Computed values

r²SCAN predicts that Pd2La2AsPO2(100) surface [P4mm] (LaPdPO termination above LaPdAsO and, on the other side, LaPdAsO termination above LaPdPO) has an average surface energy of 0.94 J/m2 and an isotropic part of the mean tensile surface stress of 0.9 N/m. r²SCAN gives intermetallic Mg6Pd(001) surface [Cmcm] (half a layer of Mg termination above 2 Mg and, on the other side, half a layer of Mg termination above Mg2Pd) an average surface energy of 0.96 J/m2 and an isotropic part of the mean tensile surface stress of 0.8 N/m.